Calculated properties

Task: estimate the PET-OMAD-S+D3(BJ) (machine-learned potential) result for aluminium chloride (AlCl3) (No. 12).
Answer: conventional cell volume 337.7 Å³ and number of formula units Z 4

Task: estimate the BLYP result for Hg2SSe (No. 156).
Answer: conventional cell volume 123.5 Å³, number of formula units Z 1 and volume per atom 30.89 Å³

Q: What does r2SCAN meta-GGA give for K2ScTe3O12 (No. 166)?
A: The conventional cell volume (hexagonal axes) is 811.1 Å³ and the number of atoms in the cell is 54.

Task: estimate the GFN1-xTB (tight binding) result for SiSn (P-6m2).
Answer: conventional cell volume 109.1 Å³, number of formula units Z 2 and volume per atom 27.27 Å³

Task: estimate the DFT (PBEsol) result for Pd4Al3Ge (No. 146).
Answer: conventional cell volume (hexagonal axes, 24 atoms) 346.3 Å³

Q: What does PBE+D4 give for cubic strontium fluoride (No. 225)?
A: The conventional cell volume (12 atoms) is 198.7 Å³.

Task: estimate the DFT (PBEsol) result for WV3O8 (No. 10).
Answer: conventional cell volume (Z = 1) 121.1 Å³ and volume per atom 10.09 Å³

Task: estimate the DFT (PBEsol) result for V4C2AsSe (No. 187).
Answer: conventional cell volume 93.33 Å³ and number of atoms in the cell 8

Task: estimate the SevenNet-l3i5 (machine-learned potential) result for RuIrCuAl (No. 99).
Answer: conventional cell volume 54.15 Å³, number of atoms in the cell 4 and volume per atom 13.54 Å³

Q: What does MS-B86bl give for NiRh3Al8 (No. 221)?
A: The conventional cell volume (12 atoms) is 195.7 Å³.

Q: What does PET-MAD-S 1.6 (machine-learned potential) give for L12 TiIr3?
A: The conventional cell volume is 57.27 Å³ and the number of atoms in the cell is 4.

Task: estimate the r2SCAN meta-GGA result for Hf3FeCo2N (No. 99).
Answer: conventional cell volume 99.89 Å³ and number of atoms in the cell 7